At the r2SCAN level, CsTl2LaF6 (R3) shows a conduction-band density-of-states effective mass of 1.4 m_0, a N_c at room temperature of 4.2e+19 per cm³, an energy of the next conduction band above the lowest one of 0.73 eV, a hole effective mass m_h* of 5.4 m_0, a hole DOS effective mass of 5.6 m_0 and a 300 K effective density of valence-band states N_V of 3.4e+20 per cm³.
According to r2SCAN, Ca2Ta2O7 (Cmc2_1) has a conduction-band density-of-states effective mass of 0.92 m_0, a N_c at room temperature of 2.2e+19 per cm³, an energy of the next conduction band above the lowest one of 0.33 eV, a hole effective mass m_h* of 3.0 m_0, a hole DOS effective mass of 4.7 m_0 and a 300 K effective density of valence-band states N_V of 2.6e+20 per cm³.
According to r2SCAN, Pr(OH)3 (P6_3/m) has a conduction-band density-of-states effective mass of 0.59 m_0, a N_c at room temperature of 1.1e+19 per cm³, an energy of the next conduction band above the lowest one of 1.54 eV, a hole effective mass m_h* of 1.4 m_0, a hole DOS effective mass of 1.5 m_0 and a 300 K effective density of valence-band states N_V of 4.8e+19 per cm³.
At the r2SCAN level, Eu2Hf2O7 (Fd-3m) shows a conduction-band density-of-states effective mass of 4.3 m_0, a N_c at room temperature of 2.2e+20 per cm³, a ΔE to next CB (same spin) of 0.04 eV, an exchange splitting between the conduction band minima of the two spin channels of 3.53 eV, a hole effective mass m_h* of 4.0 m_0 and a hole DOS effective mass of 4.7 m_0.
At the r2SCAN level, YAgS2 (P2/m) shows a conduction-band density-of-states effective mass of 1.5 m_0, a N_c at room temperature of 4.6e+19 per cm³, an energy of the next conduction band above the lowest one of 0.20 eV, a hole effective mass m_h* of 0.73 m_0, a hole DOS effective mass of 1.1 m_0 and a 300 K effective density of valence-band states N_V of 2.9e+19 per cm³.
According to r2SCAN, K2Cu2PaS4 (C2/m) has a conduction-band density-of-states effective mass of 2.8 m_0, a N_c at room temperature of 1.2e+20 per cm³, a ΔE to next CB (same spin) of 0.07 eV, a hole effective mass m_h* of 0.70 m_0, a hole DOS effective mass of 1.5 m_0 and a 300 K effective density of valence-band states N_V of 4.6e+19 per cm³.
According to r2SCAN+rVV10, C3H10NBr (P2_1/m) has a conduction-band density-of-states effective mass of 2.3 m_0, a N_c at room temperature of 8.8e+19 per cm³, an energy of the next conduction band above the lowest one of 0.31 eV, a hole effective mass m_h* of 7.1 m_0, a hole DOS effective mass of 10 m_0 and a 300 K effective density of valence-band states N_V of 8.5e+20 per cm³.
At the r2SCAN+rVV10 level, Cs2Hg2Te2S (C2/m) shows a conduction-band density-of-states effective mass of 0.61 m_0, a N_c at room temperature of 1.2e+19 per cm³, an energy of the next conduction band above the lowest one of 1.45 eV, a hole effective mass m_h* of 0.67 m_0, a hole DOS effective mass of 1.0 m_0 and a 300 K effective density of valence-band states N_V of 2.6e+19 per cm³.
At the r2SCAN+rVV10 level, ordered Hg0.5Cd0.5Se0.5S0.5 (R3m) shows a conduction-band density-of-states effective mass of 0.036 m_0, a N_c at room temperature of 1.7e+17 per cm³, an energy of the next conduction band above the lowest one of 1.98 eV, a hole effective mass m_h* of 0.61 m_0, a hole DOS effective mass of 1.4 m_0 and a 300 K effective density of valence-band states N_V of 4e+19 per cm³.
According to r2SCAN+rVV10, BiOAt (P4/nmm) has a conduction-band density-of-states effective mass of 0.47 m_0, a N_c at room temperature of 8.1e+18 per cm³, an energy of the next conduction band above the lowest one of 0.50 eV, a hole effective mass m_h* of 0.53 m_0, a hole DOS effective mass of 3.0 m_0 and a 300 K effective density of valence-band states N_V of 1.3e+20 per cm³.
According to r2SCAN+U, Bi2NiHfO6 (P2_1/c) has a conduction-band density-of-states effective mass of 1.2 m_0, a N_c at room temperature of 3.4e+19 per cm³, a ΔE to next CB (same spin) of 0.01 eV, a hole effective mass m_h* of 1.8 m_0, a hole DOS effective mass of 1.9 m_0 and a 300 K effective density of valence-band states N_V of 6.8e+19 per cm³.
At the r2SCAN+rVV10 level, Cs4Au2BiP (Amm2) shows a conduction-band density-of-states effective mass of 0.77 m_0, a N_c at room temperature of 1.7e+19 per cm³, an energy of the next conduction band above the lowest one of 0.63 eV, a hole effective mass m_h* of 1.4 m_0, a hole DOS effective mass of 1.4 m_0 and a 300 K effective density of valence-band states N_V of 4.3e+19 per cm³.
At the r2SCAN level, Na2SnF6 (P4_2/mnm) shows a conduction-band density-of-states effective mass of 0.70 m_0, a N_c at room temperature of 1.5e+19 per cm³, an energy of the next conduction band above the lowest one of 0.86 eV, a hole effective mass m_h* of 8.3 m_0, a hole DOS effective mass of 6.5 m_0 and a 300 K effective density of valence-band states N_V of 4.1e+20 per cm³.
At the r2SCAN+rVV10 level, C13H9Cl2N5 (P-1) shows a conduction-band density-of-states effective mass of 6.0 m_0, a N_c at room temperature of 3.7e+20 per cm³, an energy of the next conduction band above the lowest one of 0.03 eV, a hole effective mass m_h* of 7.5 m_0, a hole DOS effective mass of 6.0 m_0 and a 300 K effective density of valence-band states N_V of 3.7e+20 per cm³.
According to r2SCAN+U, Cu2CoO3 (Pmmn) has a conduction-band density-of-states effective mass of 11 m_0, a N_c at room temperature of 8.6e+20 per cm³, a ΔE to next CB (same spin) of 0.00 eV, a hole effective mass m_h* of 1.5 m_0, a hole DOS effective mass of 4.2 m_0 and a 300 K effective density of valence-band states N_V of 2.2e+20 per cm³.
According to r2SCAN+U, Mn2TiF8 (C2/m) has a conduction-band density-of-states effective mass of 44 m_0, a N_c at room temperature of 7.3e+21 per cm³, a ΔE to next CB (same spin) of 0.00 eV, a hole effective mass m_h* of 31 m_0, a hole DOS effective mass of 21 m_0 and a 300 K effective density of valence-band states N_V of 2.4e+21 per cm³.
At the r2SCAN level, Ce2Np2N7 (Fd-3m) shows a conduction-band density-of-states effective mass of 4.3 m_0, a N_c at room temperature of 2.2e+20 per cm³, a ΔE to next CB (same spin) of 0.09 eV, an exchange splitting between the conduction band minima of the two spin channels of 0.04 eV, a hole effective mass m_h* of 13 m_0 and a hole DOS effective mass of 5.7 m_0.
At the r2SCAN+rVV10 level, Rb3BrF2 (Immm) shows a conduction-band density-of-states effective mass of 0.45 m_0, a N_c at room temperature of 7.6e+18 per cm³, an energy of the next conduction band above the lowest one of 1.67 eV, a hole effective mass m_h* of 2.2 m_0, a hole DOS effective mass of 4.5 m_0 and a 300 K effective density of valence-band states N_V of 2.4e+20 per cm³.
According to r2SCAN+U, CrV(PO4)2F2 (P-1) has a conduction-band density-of-states effective mass of 3.1 m_0, a N_c at room temperature of 1.4e+20 per cm³, a ΔE to next CB (same spin) of 0.02 eV, an exchange splitting between the conduction band minima of the two spin channels of 0.15 eV, a hole effective mass m_h* of 2.0 m_0 and a hole DOS effective mass of 2.1 m_0.
At the r2SCAN+rVV10 level, K3ICl2 (P-3m1) shows a conduction-band density-of-states effective mass of 0.42 m_0, a N_c at room temperature of 6.9e+18 per cm³, an energy of the next conduction band above the lowest one of 1.41 eV, a hole effective mass m_h* of 2.4 m_0, a hole DOS effective mass of 5.2 m_0 and a 300 K effective density of valence-band states N_V of 3e+20 per cm³.
According to r2SCAN+rVV10, C8H8CuN14O4 (P21/c) has a conduction-band density-of-states effective mass of 20 m_0, a N_c at room temperature of 2.2e+21 per cm³, a ΔE to next CB (same spin) of 1.55 eV, a hole DOS effective mass of 17 m_0, a 300 K effective density of valence-band states N_V of 1.7e+21 per cm³ and a VB1–VB2 splitting in the spin channel of the VBM of 0.18 eV.
At the r2SCAN+rVV10 level, KNaNpSe3 (P2_1/m) shows a conduction-band density-of-states effective mass of 9.8 m_0, a N_c at room temperature of 7.7e+20 per cm³, a ΔE to next CB (same spin) of 0.07 eV, a hole effective mass m_h* of 2.1 m_0, a hole DOS effective mass of 2.8 m_0 and a 300 K effective density of valence-band states N_V of 1.2e+20 per cm³.
According to r2SCAN, AgZnGaS3 (Cm) has a conduction-band density-of-states effective mass of 0.20 m_0, a N_c at room temperature of 2.2e+18 per cm³, an energy of the next conduction band above the lowest one of 1.61 eV, a hole effective mass m_h* of 1.1 m_0, a hole DOS effective mass of 2.3 m_0 and a 300 K effective density of valence-band states N_V of 8.8e+19 per cm³.
At the r2SCAN+rVV10 level, SrLaBr5 (P21/m) shows a conduction-band density-of-states effective mass of 6.6 m_0, a N_c at room temperature of 4.3e+20 per cm³, an energy of the next conduction band above the lowest one of 0.05 eV, a hole effective mass m_h* of 3.4 m_0, a hole DOS effective mass of 4.7 m_0 and a 300 K effective density of valence-band states N_V of 2.5e+20 per cm³.
According to r2SCAN+rVV10, CrO3 (P21/c) has a conduction-band density-of-states effective mass of 3.7 m_0, a N_c at room temperature of 1.8e+20 per cm³, an energy of the next conduction band above the lowest one of 0.00 eV, a hole effective mass m_h* of 15 m_0, a hole DOS effective mass of 22 m_0 and a 300 K effective density of valence-band states N_V of 2.6e+21 per cm³.
At the r2SCAN+rVV10 level, TlCeS2 (R-3m) shows a conduction-band density-of-states effective mass of 10 m_0, a N_c at room temperature of 8.1e+20 per cm³, a ΔE to next CB (same spin) of 0.00 eV, an exchange splitting between the conduction band minima of the two spin channels of 0.38 eV, a hole effective mass m_h* of 31 m_0 and a hole DOS effective mass of 20 m_0.
At the r2SCAN+rVV10 level, C20H16 (P-1) shows a conduction-band density-of-states effective mass of 9.3 m_0, a N_c at room temperature of 7.2e+20 per cm³, an energy of the next conduction band above the lowest one of 0.07 eV, a hole effective mass m_h* of 3.8 m_0, a hole DOS effective mass of 5.4 m_0 and a 300 K effective density of valence-band states N_V of 3.2e+20 per cm³.
According to r2SCAN+rVV10, KNaCuBr3 (P21/m) has a conduction-band density-of-states effective mass of 0.46 m_0, a N_c at room temperature of 7.9e+18 per cm³, an energy of the next conduction band above the lowest one of 1.65 eV, a hole effective mass m_h* of 5.3 m_0, a hole DOS effective mass of 9.2 m_0 and a 300 K effective density of valence-band states N_V of 6.9e+20 per cm³.
According to r2SCAN+rVV10, C10H9NO3 (P-1) has a conduction-band density-of-states effective mass of 6.1 m_0, a N_c at room temperature of 3.8e+20 per cm³, an energy of the next conduction band above the lowest one of 0.08 eV, a hole effective mass m_h* of 7.9 m_0, a hole DOS effective mass of 9.0 m_0 and a 300 K effective density of valence-band states N_V of 6.7e+20 per cm³.
At the r2SCAN+rVV10 level, BaGa2SnS6 (C2/c) shows a conduction-band density-of-states effective mass of 0.30 m_0, a N_c at room temperature of 4.2e+18 per cm³, an energy of the next conduction band above the lowest one of 1.04 eV, a hole effective mass m_h* of 1.4 m_0, a hole DOS effective mass of 1.9 m_0 and a 300 K effective density of valence-band states N_V of 6.7e+19 per cm³.
At the r2SCAN+rVV10 level, HgBeTe2 (Pna21) shows a conduction-band density-of-states effective mass of 0.63 m_0, a N_c at room temperature of 1.2e+19 per cm³, an energy of the next conduction band above the lowest one of 0.06 eV, a hole effective mass m_h* of 0.66 m_0, a hole DOS effective mass of 0.99 m_0 and a 300 K effective density of valence-band states N_V of 2.5e+19 per cm³.
According to r2SCAN+U, Fr2MnF4 (I4/mmm) has a conduction-band density-of-states effective mass of 0.37 m_0, a N_c at room temperature of 5.7e+18 per cm³, a ΔE to next CB (same spin) of 1.40 eV, a hole effective mass m_h* of 28 m_0, a hole DOS effective mass of 16 m_0 and a 300 K effective density of valence-band states N_V of 1.5e+21 per cm³.